When Nb2RuCo3 (R-3m) is calculated with PBEsol, the unit cell volume (hexagonal axes, Z = 3) is 233.0 Å³ and the volume per atom is 12.95 Å³.
We ran MACE-MPA-0 (machine-learned potential) on MgPbF6 (P4/mmm) and found that its unit cell volume is 150.6 Å³ and its number of atoms in the cell is 8.
When Y3IrO (Cmcm) is calculated with r2SCAN, the unit cell volume is 406.7 Å³ and the number of formula units Z is 4.
We ran r2SCAN+rVV10 on Be2CON2 (Cmc2_1) and found that its unit cell volume is 151.9 Å³, its number of formula units Z is 4 and its volume per atom is 6.330 Å³.
We ran LDA on normal spinel Mg2SnO4 (Fd-3m) and found that its unit cell volume is 609.7 Å³ and its number of formula units Z is 8.
We ran r2SCAN+rVV10 on YAgS2 (I4_1md) and found that its unit cell volume is 346.1 Å³ and its number of atoms in the cell is 16.
When Ga2SiTe (P3m1) is calculated with LDA, the unit cell volume is 100.6 Å³, the number of atoms in the cell is 4 and the volume per atom is 25.15 Å³.
We ran r2SCAN on IrIn2O6 (Pnnm) and found that its unit cell volume (18 atoms) is 237.0 Å³ and its volume per atom is 13.17 Å³.